First-principles data

O4SiSn in I41md, #109; DFT-PBE; cell volume: 248.6 Å³; number of formula units Z: 4; volume per atom: 10.36 Å³
hcp Mg in P63/mmc, #194; DFT-r2SCAN; conventional cell volume (2 atoms): 44.88 Å³
LaRuSi3 (lanthanum ruthenium silicide) in I4mm, #107; DFT-r2SCAN; cell volume (10 atoms): 181.1 Å³; volume per atom: 18.11 Å³
ZnAl2SnO6 (zinc aluminum tin oxide) in P-3m1, #164; r2SCAN+D3(BJ); unit cell volume: 110.9 Å³; number of formula units Z: 1; volume per atom: 11.09 Å³
CdMgS4SnZn in I-4, #82; DFT-HSE06; unit cell volume: 400.5 Å³; number of formula units Z: 2
MgZnO2 (magnesium zinc oxide) in P4/mmm, #123; AM05; volume of the conventional unit cell: 38.39 Å³; number of formula units Z: 1
intermetallic Ta2CuAl in Pmmm, #47; PET-OMAD-S (machine-learned potential); cell volume: 61.77 Å³; number of atoms in the cell: 4; volume per atom: 15.44 Å³
Cd2Hg2S3Se in P3m1, #156; MACE-MPA-0 (machine-learned potential); conventional cell volume: 221.3 Å³; number of atoms in the cell: 8
BaBrO2Sb in Cmcm, #63; r2SCAN+rVV10; unit cell volume (20 atoms): 435.2 Å³
YLu5Al2N2 in I4/mmm; DFT-r2SCAN; volume of the conventional unit cell (20 atoms): 401.3 Å³; volume per atom: 20.06 Å³
Mg2Al2S2Se3 in P-3m1; DFT (LDA); unit cell volume: 193.2 Å³; number of formula units Z: 1
intermetallic RuPt3 in P4/mmm, #123; mBEEF; cell volume: 57.05 Å³; number of atoms in the cell: 4
SeTe3Zn4 in Cmmm, #65; DFT-PBEsol; unit-cell volume: 345.2 Å³; number of formula units Z: 2; volume per atom: 21.57 Å³
intermetallic La2Rh7 in R-3m, #166; DFT-r2SCAN; cell volume (hexagonal axes): 961.7 Å³; number of atoms in the cell: 54
C7H7Br in P21, #4; r2SCAN+rVV10; volume of the unit cell (Z = 2): 312.0 Å³
intermetallic Cu4PdNiSn2 in Pmm2, #25; MACE-MPA-0 (machine-learned potential); volume of the conventional unit cell: 115.6 Å³; number of formula units Z: 1